First-principles data

## ScCoIn in Pnma, no. 62
r²SCAN results
remark: metallic, and in good metals electrons carry most of the heat
bulk modulus divided by modulus of rigidity: 1.93
longitudinal elastic wave velocity (v_l): 4.74 km s⁻¹
speed of sound (transverse waves): 2.62 km s⁻¹
Debye-averaged speed of sound: 2.92 km s⁻¹
θ_D: 330 K
minimum lattice thermal conductivity κ_min: 0.80 W/m-K

## Zr4Mo4Al3Ga in Amm2
mBEEF results
electronic density of states near the Fermi level (within about 0.4 eV): 0.522 states/eV per atom

## LaPdAu in P-62m
r²SCAN results
interband ε_2 at 0.5 eV: 45
interband ε_2 at 0.75 eV: 44
interband ε_2 at 1 eV: 34
interband ε_2 at 1.25 eV: 26
interband ε_2 at 1.5 eV: 18
interband ε_2 at 2 eV: 12

## Fd-3m ZrMo2(100) on Cmc21 Ca3Ti2O7(100)
r2SCAN+rVV10 with HSE06 band edges results
remark: this method failed a lab check: a barrier's change between two metals on one substrate
n-type barrier height: 0.268 eV
p-type barrier height: 3.76 eV

## Sr2Rh3PdSn4 in P-4m2
r²SCAN results
ρλ along the worst axis: 33.6 ×10⁻¹⁶ Ω m²

## MgInBr2Cl in P4/mmm, no. 123, +1% uniaxial strain along [110]
LDA results
min. optical phonon freq. at Γ (imag. as negative): -37.91 cm-1

## Cd2PCl2 in P21/c
r²SCAN results
average electron effective mass: 0.60 m_0

## LiLaRhSb in F-43m, no. 216
PBEsol results
remark: doubtful
hole effective mass (harmonic mean over directions): 0.353 m_0

## C10H14Cl2CoN2O2 in P-1
r2SCAN+rVV10 results
ΔH_f: -0.3 eV/atom

## Ag2GaBSe4 in I-4, no. 82
HSE06 with spin-orbit coupling where it matters, at 300 K results
conduction-band DOS effective mass from HSE06: 0.15 m_0

## Hf2CrPd in Fm-3m, no. 225
HSE06 results
B_0: 156 GPa

## ilmenite-type magnesium metagermanate in R-3, no. 148, p-type conduction
HSE06+SOC results
Seebeck coefficient at 300 K and a carrier concentration of 1e+18 cm⁻³: 754 μV K⁻¹
Seebeck coefficient at 300 K and a carrier concentration of 1e+19 cm⁻³: 555 μV K⁻¹
Seebeck coefficient at 300 K and a carrier concentration of 1e+20 cm⁻³: 358 μV K⁻¹
Seebeck coefficient at 300 K and a carrier concentration of 1e+21 cm⁻³: 171 μV K⁻¹

## TeO3 in R-3c, +1.5% uniaxial strain along [0001]
r²SCAN results
mean ε_trans: -0.646 %

## Mg2HgSSe2 in Cmc2_1, no. 36
r2SCAN50 results
calculated E_gap: 5.0 eV

## Bi2TiO5 in Cmc2_1, no. 36
r²SCAN results
ΔH_f: -2.1 eV/atom

## 24.2In2O3·48.4SnO2·27.3ZnO glass
r2SCAN+rVV10 results
remark: a learned potential made the glass; this method failed its lab check; its conductivities tend to be low
600 K thermal conductivity by the Allen-Feldman (AF) method: 0.912 W/m-K

## Ba3Sn11 in Immm, no. 71
r²SCAN results
DOS at the Fermi level (SOC included): 0.50 per eV per atom

## 70.1TiO2·16.9Nb2O5·13Bi2O3 glass
r2SCAN+rVV10 results
remark: a learned potential made the glass
specific heat capacity in the harmonic approximation at 500 K: 0.540 J/g·K
specific heat capacity in the harmonic approximation at 600 K: 0.559 J/g·K

## Sr2Au3ZnAl4 in P-4m2
r²SCAN results
remark: metallic, and in good metals electrons carry most of the heat
bulk modulus divided by modulus of rigidity: 2.60
longitudinal elastic wave velocity (v_l): 3.99 km s⁻¹
speed of sound (transverse waves): 2.01 km s⁻¹
Debye-averaged speed of sound: 2.26 km s⁻¹
θ_D: 244 K
minimum lattice thermal conductivity κ_min: 0.59 W/m-K

## Y3CuSiS7 in P6_3, no. 173, substitutional selenium impurity at the sulfur site (site 1 of 3), 1 in 28
r2SCAN+SOC results
remark: doubtful: it includes the strain energy of another functional's geometry
substitutional energy: 0.5 eV

## BaInNbO5 in C2/c
r²SCAN results
E_above_hull: 108 meV per atom
E_coh per atom: 5.79 eV/atom
ρ: 5.62 g cm⁻³

## Au4Al (100) surface in P2_13, no. 198, Au-terminated, with Au, Au and Al beneath
r²SCAN results
mean in-plane tensile surface stress: 0.0 N/m

## lead zirconate in Pba2, no. 32, conduction electrons
HSE06+SOC results
Seebeck coefficient at 600 K and a carrier concentration of 1e+18 cm⁻³: -564 μV K⁻¹
Seebeck coefficient at 600 K and a carrier concentration of 1e+19 cm⁻³: -367 μV K⁻¹
Seebeck coefficient at 600 K and a carrier concentration of 1e+20 cm⁻³: -182 μV K⁻¹
Seebeck coefficient at 600 K and a carrier concentration of 1e+21 cm⁻³: -50 μV K⁻¹

## HfTa8Pt8AuAl9 in P31m
r²SCAN results
atomic volume: 19 Å^3/atom

## zinc aluminate spinel, aluminum interstitial
HSE06 results
remark: further charges may be stable
ε(+/3+) − E_v: 4.79 eV
E_c − ε(+/3+): 1.19 eV
ε(0/+) − E_v: 5.92 eV
E_c − ε(0/+): 0.07 eV

## Y6CuTe5 in C2/m
r2SCAN+rVV10 results
density of states at the Fermi level: 0.29 per eV per atom

## Sr4GeSeI2 in P2/m
optB88-vdW results
ΔH_f: -1.6 eV/atom

## DyMn2O5 in Pbam, no. 55
r2SCAN+U results
bulk modulus divided by modulus of rigidity: 1.95
longitudinal elastic wave velocity (v_l): 6.71 km s⁻¹
speed of sound (transverse waves): 3.70 km s⁻¹
Debye-averaged speed of sound: 4.13 km s⁻¹
θ_D: 554 K
minimum lattice thermal conductivity κ_min: 1.6 W/m-K

## nickel(111)–zirconia(001) (tetragonal zirconia structure) interface
r2SCAN+rVV10 with HSE06 band edges results
n-type barrier height: 1.40 eV
measured: Ni on ZrO2: Schottky barrier for electrons 3.2 eV (ALD film on (100) Si, internal photoemission)

## Ta2NiTeSe4 in Cmcm, no. 63
r2SCAN+rVV10 results
average QTAIM atomic volume of Ni: 12.8 Å³
average QTAIM atomic volume of Ta: 13.4 Å³
average QTAIM atomic volume of Te: 31.1 Å³
average QTAIM atomic volume of Se: 28.5 Å³

## Ba3In2Ga2 in C2/m
r²SCAN results
ω_p: 2.39 eV
rms band velocity at the Fermi level: 3.76 ×10⁵ m/s
ρ·λ: 35.2 ×10⁻¹⁶ Ω m²
minimum plasma frequency: 1.12 eV
largest principal value of ω_p: 3.64 eV
ρ_0λ along the best axis: 16.1 ×10⁻¹⁶ Ω m²

## BaGeAs2O8 in C2/m, no. 12, +1.6% biaxial strain in the (001) plane
LAK results
atomic volume: 15 Å^3/atom